Q: What does r2SCAN+rVV10 with HSE06 band edges give for MgCl2(0001) [P-3m1] deposited on Si(110) [Fd-3m]?
A: The valence offset (film less substrate) is -3.74 eV and the conduction offset (film less substrate) is 2.14 eV.